Q: What does r2SCAN + SOC give for conduction electrons in Cu2CdSnSe2S2 (Fmm2, #42) (remark: The undoped crystal's own electrons and holes change the coefficient by 10 μV/K or more up to 10¹⁸ per cm³ at 600 K and up to 10¹⁹ at 900 K, and the second set's often at heavier doping and lower temperature too. Those values hang on the gap, and on giving electrons and holes the same relaxation time. r2SCAN usually makes a gap too narrow. HSE06 gives these bands a gap of 0.82 eV)?
A: The Seebeck coefficient at room temperature and a carrier concentration of 1e+18 cm⁻³ is -181 μV K⁻¹, the Seebeck coefficient at room temperature and a carrier concentration of 1e+19 cm⁻³ is -67 μV K⁻¹ and the Seebeck coefficient at room temperature and a carrier concentration of 1e+20 cm⁻³ is -27 μV K⁻¹.